Computed values

| formula | space group | functional | remark | result |
|---|---|---|---|---|
| rhombohedral CsIn2NpCl6 | R3 | r2SCAN+U | - | energy above hull (E_hull) 63 meV/atom; mass density 3.66 g/cc |
| Ba3Ho2WO9 | P-3m1 | r²SCAN | 4f levels left out | energy above hull (E_hull) 0.0 meV/atom; mass density 7.70 g/cc; heat of formation with spin-orbit effects included -3.284 eV/atom |
| monoclinic Tl2Au2ThTe4 | C2/m | r2SCAN+rVV10 | - | energy above hull (E_hull) 36 meV/atom; atomization energy per atom 3.80 eV/atom; mass density 9.23 g/cc; heat of formation with spin-orbit effects included -0.576 eV/atom |
| monoclinic Bi2CoTiO6 | P2_1/c | r2SCAN+U | - | energy above hull (E_hull) 35 meV/atom; mass density 8.47 g/cc; heat of formation with spin-orbit effects included -1.816 eV/atom |
| rhombohedral NaAsF6 | R-3 | r²SCAN | - | energy above hull (E_hull) 0.0 meV/atom; atomization energy per atom 3.74 eV/atom; mass density 3.24 g/cc |
| CsCuF5 | Immm | r²SCAN | - | energy above hull (E_hull) 7 meV/atom; atomization energy per atom 3.18 eV/atom; mass density 4.27 g/cc |
| Na3NdPm2Te6 | C2/m | r2SCAN+rVV10 | 4f levels left out | energy above hull (E_hull) 0.0 meV/atom; mass density 5.39 g/cc; heat of formation with spin-orbit effects included -1.566 eV/atom |
| monoclinic Sr3Ca5Mn7TiO24 | Cm | r2SCAN+U | - | energy above hull (E_hull) 38 meV/atom; mass density 4.96 g/cc |